## RbBiSiS4 in P21/c, holes
r2SCAN+SOC results
Seebeck coefficient α for a doping density of 1e+18/cm³ at 900 K: 794 uV/K
Seebeck coefficient α for a doping density of 1e+19/cm³ at 900 K: 596 uV/K
Seebeck coefficient α for a doping density of 1e+20/cm³ at 900 K: 398 uV/K
Seebeck coefficient α for a doping density of 1e+21/cm³ at 900 K: 203 uV/K

## Y$_2$GeNbN$_5$ in Cmc2$_1$, holes
r2SCAN+SOC results
remark: The undoped crystal's own electrons and holes change the coefficient by 10 μV/K or more up to 10¹⁸ per cm³ at 600 K and up to 10¹⁹ at 900 K, and the second set's often at heavier doping and lower temperature too. Those values, of which some even have their sign reversed, hang on the gap, and on giving electrons and holes the same relaxation time. r2SCAN usually makes a gap too narrow. HSE06 gives these bands a gap of 1.09 eV
Seebeck coefficient α for a doping density of 1e+18/cm³ at 900 K: -99 uV/K
Seebeck coefficient α for a doping density of 1e+19/cm³ at 900 K: 341 uV/K
Seebeck coefficient α for a doping density of 1e+20/cm³ at 900 K: 285 uV/K
Seebeck coefficient α for a doping density of 1e+21/cm³ at 900 K: 131 uV/K

## PtZrGe in Pnma, holes
r2SCAN+SOC results
remark: The undoped crystal's own electrons and holes change the coefficient by 10 μV/K or more up to 10²⁰ per cm³ at 300 K, up to 10²¹ at 600 K and up to 10²¹ at 900 K, and the second set's often at heavier doping and lower temperature too. Those values, of which some even have their sign reversed, hang on the overlap, and on giving electrons and holes the same relaxation time. HSE06 gives these bands no gap
Seebeck coefficient α for a doping density of 1e+18/cm³ at 900 K: -21 uV/K
Seebeck coefficient α for a doping density of 1e+19/cm³ at 900 K: -20 uV/K
Seebeck coefficient α for a doping density of 1e+20/cm³ at 900 K: -10 uV/K
Seebeck coefficient α for a doping density of 1e+21/cm³ at 900 K: 63 uV/K

## AlGaAg$_2$O$_4$ in P$\bar{3}$m1, holes
HSE06+SOC results
Seebeck coefficient α for a doping density of 1e+18/cm³ at 900 K: 864 uV/K
Seebeck coefficient α for a doping density of 1e+19/cm³ at 900 K: 665 uV/K
Seebeck coefficient α for a doping density of 1e+20/cm³ at 900 K: 467 uV/K
Seebeck coefficient α for a doping density of 1e+21/cm³ at 900 K: 267 uV/K